Co(SO4)2 (space group C2/m), 300 K
functional: r²SCAN+U+rVV10
intragrain lattice thermal conductivity along a for a grain size of 100 nm: 1.1 W/m·K
b-axis lattice thermal conductivity of a single 100 nm grain: 0.54 W/m·K

PdPt4S8 (space group R-3m), 600 K
functional: DFT-r2SCAN
median speed of the phonons responsible for heat conduction along the easiest heat-flow direction: 2.0 km s⁻¹
median lifetime of heat-carrying phonons along the direction of highest thermal conductivity: 2.0 ps

Pnma Sb2Se3(101) on R-3m KYS2(10-14)
functional: r²SCAN+rVV10 with HSE06 band edges
VBO (Sb2Se3 − KYS2): 0.209 eV
CBO (Sb2Se3 − KYS2): -1.70 eV

RhPt3 (space group P4/mmm), Cu incorporated on the Pt sublattice (site 1 of 2), (001)-oriented, in-plane biaxial strain of +2.4%, 1 of 24 sites doped
functional: PET-OMat-S (machine-learned potential)
energy of substitution: -0.22 eV

Pt2InGa (space group P4/mmm)
functional: DFT-r2SCAN
density of states within about 0.2 eV of the Fermi energy: 0.382 states/eV per atom
Drude plasma energy ħω_p averaged over directions: 7.222 eV
basal-plane Drude plasma energy ħω_p: 7.394 eV
c-axis Drude plasma frequency: 6.867 eV
direction-averaged ρλ: 9.218 10⁻¹⁶ Ω m²
bulk resistivity × MFP, basal plane: 8.560 10⁻¹⁶ Ω m²

Zn2SnSiAs4 (space group I-4), Si vacancy, at the allowed chemical potentials that minimize its formation energy
functional: r²SCAN with HSE06 band edges
defect formation energy of the +2 charge state for EF at the valence band edge: 1.84 eV
defect formation energy of the 0 charge state for EF at the valence band edge: 1.48 eV
defect formation energy of the -1 charge state for EF at the valence band edge: 3.01 eV
defect formation energy of the -3 charge state for EF at the valence band edge: 5.21 eV
defect formation energy of the -4 charge state for EF at the valence band edge: 6.64 eV

MgBeZn4Se6 (space group P3m1)
functional: DFT-r2SCAN
lattice constant a: 3.980 Å
lattice parameter c: 19.59 Å
theoretical density: 4.750 g/cc
average nearest-neighbor distance: 2.408 Å

Ca4MgPd3 (space group I4/mcm)
functional: DFT-r2SCAN
main component Vzz of the EFG tensor at Ca: -1.19 ×10²¹ V/m²
quadrupole asymmetry parameter for calcium: 0.29
magnitude of e²qQ/h at the Ca site: 1.17 MHz
highest-frequency Ca NQR line: 0.248 MHz
main component Vzz of the EFG tensor at Mg: 0.34 ×10²¹ V/m²
quadrupole asymmetry parameter for magnesium: 0.00

YbAuIn (space group P-62m), (10-10) facet, terminated by half a layer of YbAuIn, with In beneath
functional: DFT-r2SCAN
perpendicular relaxation of the outermost ytterbium atoms away from the slab's central plane: -0.24 Å
perpendicular relaxation of the outermost gold atoms away from the slab's central plane: -0.26 Å
perpendicular relaxation of the outermost indium atoms away from the slab's central plane: 0.18 Å

HfSnO4 (space group Cmmm), N incorporated on the O sublattice, site multiplicity 4, Wyckoff letter i, coordinates 0, 0.31, 0
functional: r²SCAN with HSE06 band edges
remark: further charges may be stable
photoluminescence linewidth at room temperature for recombination of a valence-band hole with the defect in charge state -1: 0.63 eV

RbKS (space group Pnma)
functional: r²SCAN+rVV10 and r²SCAN
frequency of the most intense IR-active phonon: 177 cm^-1
absolute infrared intensity of the most intense band: 141 km/mol
infrared intensity sum: 509 km/mol
maximum polar LO phonon wavenumber: 248 cm^-1

Sc4InGaN2 (space group P-6m2)
functional: MACE-MPA-0 (machine-learned potential)
C44: 53.35 GPa
Hill-averaged Poisson ratio: 0.234
longitudinal wave speed cL in a polycrystal: 6.008 km s⁻¹
polycrystalline transverse sound velocity: 3.539 km s⁻¹
elastic Debye temperature θD: 457.4 K

MoPt (space group P4/mmm)
functional: HSE12s
lowest zone-center optical phonon frequency (negative if imaginary): 131.6 cm^-1

Ti2Co4CuAg (space group P4/mmm), at 10 GPa
functional: DFT-PBEsol
total magnetic moment per atom: 0.19 Bohr magnetons per atom

Ni3RhSe6 (space group R3)
functional: DFT-r2SCAN
average atomic basin volume of nickel from Bader analysis: 10.9 Å3
average atomic basin volume of rhodium from Bader analysis: 15.5 Å3
average atomic basin volume of selenium from Bader analysis: 21.8 Å3

Ir3In on amorphous HfO2
functional: r²SCAN with HSE06 band edges
remark: a learned potential made the glass; doubtful
p-type Schottky barrier height: 3.55 eV